Calculated properties

Calculations on HfPd6Au (P4/mmm) with r2SCAN (remark: metallic, and in good metals electrons carry most of the heat) yield a bulk/shear modulus ratio of 3.09, a longitudinal elastic wave velocity (v$_l$) of 4.42 km s⁻¹, a transverse elastic wave velocity v$_t$ of 2.10 km s⁻¹, a mean acoustic wave velocity of 2.36 km s⁻¹, a θ$_{Debye}$ of 281 K and a minimum lattice thermal conductivity of 0.77 W/m-K. Calculations on H8 Pb1 Sr2 (C2/m) with MS2 (remark: doubtful: it includes the strain energy of another functional's geometry) yield a formation energy of 0.0 eV atom⁻¹. With r2SCAN with HSE06 band edges, we obtain for La$_{Ba}$ in Ba1 O8 Te1 V2 (P2$_1$/c) (remark: further charges may be stable) a zero-phonon energy for hole capture at a centre of charge 0 of 2.54 eV, an E$_{rel}$ (h⁺ capture at q = 0) of 0.99 eV, an average phonon energy for hole capture in charge state 0 of 69 meV, an emission maximum assuming radiative hole capture by a center of charge 0 of 1.55 eV and a PL FWHM (300 K, hole capture, initial charge 0) of 0.66 eV. Calculations on Al1 Rh2 W1 (P4/mmm) (biaxially strained by -2% in the (100) plane) with HSE06 yield a density of electronic states g(E) within roughly 0.2 eV on either side of the Fermi level of 0.198 states/eV per atom, an avg. Fermi velocity v$_F$ of 8.952 10⁵ m/s, an E$_{strained}$ − E$_{unstrained}$ of 21.73 meV per atom and a mean biaxial stress (tension positive) of -12.94 GPa.